With r2SCAN meta-GGA, we obtain for CsRbSe6 (P1) a volume of the unit cell of 560.7 Å³, a number of atoms in the cell of 16 and a volume per atom of 35.04 Å³.
With r2SCAN meta-GGA, we obtain for TmFe4Ge2 (P42/mnm) a volume of the unit cell (14 atoms) of 208.7 Å³ and a volume per atom of 14.91 Å³.
Calculations on AlCu₄Ti (Cmmm, orthorhombic) with MACE-MPA-0 (machine-learned potential) yield a volume of the unit cell of 155.5 Å³ and a number of atoms in the cell of 12.
Calculations on Nb₂CN (R3̄m, rhombohedral) with PET-OMAD-S (machine-learned potential) yield a volume of the unit cell (hexagonal axes, Z = 3) of 130.0 Å³.
With optB88-vdW, we obtain for Ru₂CaSrO₆ (I4̄2m, tetragonal) a volume of the unit cell of 240.8 Å³ and a number of formula units Z of 2.
With r2SCAN meta-GGA, we obtain for HfTaSi (Ima2) a volume of the unit cell (12 atoms) of 205.4 Å³ and a volume per atom of 17.12 Å³.
With HSE06 hybrid DFT, we obtain for Zn₂ScYP₂O₂ (R3m, rhombohedral) a volume of the unit cell (hexagonal axes) of 374.9 Å³ and a number of formula units Z of 3.
With r2SCAN meta-GGA, we obtain for Nb₅Sb₄ (I4/m, tetragonal) a volume of the unit cell (18 atoms) of 386.3 Å³ and a volume per atom of 21.46 Å³.
With PET-MAD-S 1.6 (machine-learned potential), we obtain for In (Fm-3m) a volume of the unit cell (4 atoms) of 103.9 Å³.
Calculations on InAlZnS₂Te₂ (C2, monoclinic) with WC yield a volume of the unit cell (14 atoms) of 373.6 Å³.
Calculations on titanium disilicide (P2₁/m, monoclinic) with SG4 yield a volume of the unit cell (6 atoms) of 83.14 Å³.
With HSE06 hybrid DFT, we obtain for ordered Sc₃Te₀.₅Se₀.₅ (Amm2, orthorhombic) a volume of the unit cell of 359.5 Å³ and a number of atoms in the cell of 16.